First-principles data

GaP (gallium monophosphide); optB88-vdW; cell volume V 168.6 Å³; number of atoms in the cell 8
trigonal Mn3Mg3Se4Te2 (P3m1); CHGNet 0.3.0+D3(BJ) (machine-learned potential) (remark: not the ground state); unit cell volume 324.0 Å³; number of formula units Z 1
tetragonal MnNaKH6 (I-4m2); PET-OMat-S (machine-learned potential); volume of the conventional unit cell (18 atoms) 241.2 Å³; volume per atom 13.40 Å³
MgIr4Al3 (Im-3m); DFT-r2SCAN; unit-cell volume 218.2 Å³; number of atoms in the cell 16
TaRu3Ge2 (P4/mmm); r²SCAN+SOC; unit cell volume 85.69 Å³; number of atoms in the cell 6
Co4Ir (I4/m); DFT-r2SCAN; unit-cell volume (10 atoms) 117.9 Å³; volume per atom 11.79 Å³
orthorhombic In5GaP3Sb3 (Pmm2); DFT-r2SCAN; unit cell volume (12 atoms) 350.2 Å³
monoclinic CoOF (cobalt(III) oxyfluoride) (Cm); r²SCAN+U+rVV10; unit cell volume (Z = 2) 67.98 Å³; volume per atom 11.33 Å³